Formula & Symmetry & Case & Functional & Remark & Result \\
\hline
Zn2GeSiP4 & I-4 & interstitial H & HSE & - & (+/-) defect level above the top of the valence band 1.29 eV; (+/-) defect level below the bottom of the conduction band 0.60 eV \\
SnZrS$_{3}$ & Pnma & S self-interstitial (S$_{i}$) & r2SCAN+rVV10 with HSE06 band edges & further charges may be stable & (0/2-) defect level above the top of the valence band 1.15 eV; (0/2-) defect level below the bottom of the conduction band 0.38 eV \\
BiAgCa & P6$_{3}$mc & Sn substituting for Bi (Sn$_{Bi}$) & HSE & - & (0/-) defect level above the top of the valence band 0.00 eV; (0/-) defect level below the bottom of the conduction band 0.13 eV \\
DyNaSe$_{2}$ & R$\bar{3}$m & As substituting for Se (As$_{Se}$) & r2SCAN+rVV10 with HSE06 band edges & further charges may be stable; 4f levels left out & (0/-) defect level above the top of the valence band 1.03 eV; (0/-) defect level below the bottom of the conduction band 1.59 eV \\
Ga$_{2}$SrAs$_{2}$O$_{7}$ & R32 & F substituting for O (F$_{O}$), 3b site (0, 0, 0.5) & HSE & The perfect crystal gains by a distortion that a defect or a carrier set off in another calculation, so it is probably unstable at 0 K, and these numbers are for the undistorted form & (+/-) defect level above the top of the valence band 3.40 eV; (+/-) defect level below the bottom of the conduction band 1.98 eV \\
Cu6SnWSe8 & F-43m & Al on Sn's site & r2SCAN with HSE06 band edges & - & (0/-) defect level above the top of the valence band 0.14 eV; (0/-) defect level below the bottom of the conduction band 0.91 eV \\
rutile-type ZnF$_{2}$ & - & Al substituting for Zn (Al$_{Zn}$) & r2SCAN with HSE06 band edges & - & (+/0) defect level above the top of the valence band 6.04 eV; (+/0) defect level below the bottom of the conduction band 0.11 eV \\
Tb$_{3}$WO$_{9}$B & P6$_{3}$ & missing Tb atom (v$_{Tb}$) & HSE & further charges may be stable; 4f levels left out & (2-/3-) defect level above the top of the valence band 1.89 eV; (2-/3-) defect level below the bottom of the conduction band 2.97 eV \\